r2SCAN meta-GGA run on MoSi2 deposited on Si (001), with Se segregated at the interface finished: interfacial energy = 1.59 J/m2
r2SCAN meta-GGA run on intermetallic Cu5Au [Cmmm, orthorhombic] finished: resistivity × MFP, worst axis = 8.74 ×10⁻¹⁶ Ω m²